First-principles data

Li2CdNiF6 (R3); r2SCAN+U; E_hull: 37 meV per atom; ρ: 4.51 g/cm³
tetragonal Sr₅Zn₄Al (No. 123); r²SCAN; real permittivity ε′ at 633 nm: -6.9; ε2 at 633 nm: 13
trigonal K₃Mg₂PdF₉ (No. 164); r²SCAN; hole effective mass mh* in the (001) plane: 5.1 m_e
rhombohedral BaBi₂Al₂O₇ (No. 155), +1.5% biaxial strain parallel to (0001), zero out-of-plane strain; HSE; lowest zone-centre optic mode frequency (negative when imaginary): 34.84 1/cm
tetragonal KBaUS₄ (No. 107); r2SCAN+rVV10; normalized first moment of the occupied U 5f projected density of states about the VBM: -0.99 eV; number of electrons in occupied 3p states per S atom: 4.7; normalized first moment of the occupied S 3p projected density of states about the VBM: -1.94 eV
orthorhombic BiAlSe₃ (No. 40); r2SCAN+rVV10 (remark: elastically unstable); elastic stiffness constant C11: 71.6 GPa; elastic stiffness constant C12: 13.6 GPa; elastic stiffness constant C13: 18.0 GPa; elastic stiffness constant C22: 27.0 GPa; elastic stiffness constant C23: 12.0 GPa; elastic stiffness constant C33: 45.9 GPa
sodalite (Na₄Al₃Si₃O₁₂Cl), T/K = 300; r²SCAN; phononic part of the thermal conductivity: 4.5 W/mK; lattice contribution to thermal conductivity in the isotopically pure limit: 4.5 W/mK; lattice thermal conductivity κL for 100 nm grains: 2.8 W/mK; phonon thermal diffusivity Dph: 2.4 mm²/s; volumetric heat capacity at constant volume: 1.88 MJ/(m³ K); heat-capacity-weighted anharmonic phonon linewidth as a percentage of frequency: 2.4; vs expt.: thermal conductivity = 2.51 W/(m K) (sodalite, 298 K)
cubic Rb₄HCl₃ (No. 221); GGA-PBEsol; me*: 0.71 m_e